Task: estimate the DD-r2SCANH with spin-orbit coupling result for CuZn₂GaTe₄ [I-42m, No. 121].
Answer: DD-r2SCANH minimum direct gap minus fundamental gap 0.00 eV

Task: estimate the DD-r2SCANH with spin-orbit coupling result for Ga₂SeS [P-3m1, No. 164].
Answer: DD-r2SCANH minimum direct gap minus fundamental gap 0.15 eV